First-principles data

WMoS4 [P-3m1] by r²SCAN+SOC (remark: The undoped crystal's own electrons and holes change the coefficient by 10 μV/K or more up to 10¹⁸ per cm³ at 900 K, and the second set's often at heavier doping and lower temperature too. Those values hang on the gap, and on giving electrons and holes the same relaxation time. r2SCAN usually makes a gap too narrow. HSE06 gives these bands a gap of 1.33 eV) → carrier concentration n = p in the undoped material at 600 K 1.1e+16 cm⁻³, carrier concentration n = p in the undoped material at 900 K 4.4e+17 cm⁻³
ordered Ba1.5Ca0.5Ge [Ibam, No. 72] by r²SCAN+SOC (remark: The undoped crystal's own electrons and holes change the coefficient by 10 μV/K or more up to 10¹⁸ per cm³ at 300 K, up to 10¹⁹ at 600 K and up to 10²⁰ at 900 K, and the second set's often at heavier doping and lower temperature too. Those values, of which some even have their sign reversed, hang on the gap, and on giving electrons and holes the same relaxation time. r2SCAN usually makes a gap too narrow. HSE06 gives these bands a gap of 0.33 eV) → carrier concentration n = p in the undoped material at room temperature 2.4e+17 cm⁻³, carrier concentration n = p in the undoped material at 600 K 4.3e+18 cm⁻³, carrier concentration n = p in the undoped material at 900 K 1.8e+19 cm⁻³
Cu2ZrTeSeS [C2/m, No. 12] by HSE06+SOC → carrier concentration n = p in the undoped material at 600 K 5.6e+16 cm⁻³, carrier concentration n = p in the undoped material at 900 K 1e+18 cm⁻³
CdSbS2Br [C2/m, No. 12] by r²SCAN+SOC → carrier concentration n = p in the undoped material at 900 K 3.1e+15 cm⁻³
Ba2SrBN3 [P4/mmm, No. 123] by HSE06+SOC → carrier concentration n = p in the undoped material at 900 K 1.8e+15 cm⁻³
SnNb3S6 [P6322] by HSE06+SOC → carrier concentration n = p in the undoped material at room temperature 3e+21 cm⁻³, carrier concentration n = p in the undoped material at 600 K 3e+21 cm⁻³, carrier concentration n = p in the undoped material at 900 K 3e+21 cm⁻³
cubic BAs [F-43m] by r²SCAN+SOC → carrier concentration n = p in the undoped material at 900 K 2.6e+16 cm⁻³
YAgMgTe3 [P21/m, No. 11] by r²SCAN+SOC (remark: The undoped crystal's own electrons and holes change the coefficient by 10 μV/K or more up to 10¹⁸ per cm³ at 600 K and up to 10¹⁹ at 900 K, and the second set's often at heavier doping and lower temperature too. Those values, of which some even have their sign reversed, hang on the gap, and on giving electrons and holes the same relaxation time. r2SCAN usually makes a gap too narrow. HSE06 gives these bands a gap of 0.89 eV) → carrier concentration n = p in the undoped material at room temperature 8.7e+13 cm⁻³, carrier concentration n = p in the undoped material at 600 K 1e+17 cm⁻³, carrier concentration n = p in the undoped material at 900 K 1.6e+18 cm⁻³